Computed values

Y$_2$MgPt$_3$Si$_4$ (yttrium magnesium platinum silicide) (P$\bar{4}$m2) by r2SCAN => color coordinate L* 71, color coordinate a* 2, CIELAB b* (+ yellow, − blue) 0.00, C*$_{ab}$ 2